Ag3K3P2 [R-3m] by PBEsol, with HSE06's band energies -> ρ_acoustic/ρ_total for holes, to the nearest 5% 0.00 %, momentum relaxation time τm for holes 15 fs, μp ∥ c (uniaxial crystal) 15 cm² V⁻¹ s⁻¹, full-matrix-element hole mobility along the axis where it is largest 34 cm² V⁻¹ s⁻¹, abs(S) at nh = 10¹⁸ cm⁻³ (same model) 510 uV/K, hole DOS effective mass from the HSE06 band structure 1.01 m0
ordered W0.5Mo0.5Se2 [P-6m2], carriers: holes by PBEsol, with HSE06's band energies -> ρ_acoustic/ρ_total for holes, to the nearest 5% 10 %, hole DOS effective mass from the HSE06 band structure 0.83 m0